Calculated properties

| Compound | Symmetry | Theory | Remark | Magnetic moment per formula unit [μB] |
|---|---|---|---|---|
| Cs3Np2Cl9 | R-3c | r2SCAN+U | - | 0.00 |
| CCa2Fe2Ga2 | C2/m | PBEsol | another spin order may be lower | 0.56 |
| ScZrN2 | R-3m | r2SCAN | - | 0.00 |
| Co3LiO6 | C2/m | PBEsol | other calculations of this phase find no net moment | 2.0 |
| chromium(II) chloride (CrCl2) | P4/mbm | r2SCAN | - | 0.00 |
| CsCl-type cobalt monosilicide | Pm-3m | revPBE | - | 0.53 |
| AsGeNb | P4/nmm | r2SCAN | - | 0.00 |
| N8Na2TaW5 | P3m1 | r2SCAN | - | 0.00 |
| Cs2F6HgMn | Fm-3m | PBE | other calculations of this phase find no net moment | 3.0 |
| UO2(O2)·2H2O | Pnma | r2SCAN+rVV10 | - | 0.00 |
| AgBi2F11 | Ibam | r2SCAN | - | 0.00 |
| Rb2Sb2Si | Ibam | r2SCAN | - | 0.00 |
| Pb2Pd3Rb | P6/mmm | r2SCAN | - | 0.00 |
| CFe2MnSc | P4/mmm | PBEsol | doubtful | 3.66 |
| As4Pd3Sr2Ti | P-4m2 | r2SCAN | - | 0.00 |
| corundum vanadium(III) oxide | R-3c | PBEsol | other calculations of this phase find no net moment | 2.18 |
| NiAl2O4 | Pnma | r2SCAN+U | - | 0.00 |
| Al5B4Mo4Ni3 | Pmmm | r2SCAN | - | 0.00 |
| B3Os2Ta4 | Pmma | PBE | - | 0.00 |
| TcN | P63/mmc | r2SCAN | - | 0.00 |
| BaHgPb | P63/mmc | r2SCAN | - | 0.00 |
| potassium tetrafluoromanganate(III) (KMnF4) | P21/c | r2SCAN | the magnetic order is undecided | 4.00 |
| AlFe5Mn2 | I4/mmm | PBEsol+SOC | - | 9.62 |
| C2Cl2MoNb2 | R-3m | r2SCAN+rVV10 | the magnetic order is undecided | 0.39 |